Calculated properties

r²SCAN+rVV10 run on monoclinic K4ThO4(001) surface [C2/m] finished: surface electron affinity χ from a semilocal functional = 0.02 eV, E_vac − E_VBM (semilocal DFT) = 1.61 eV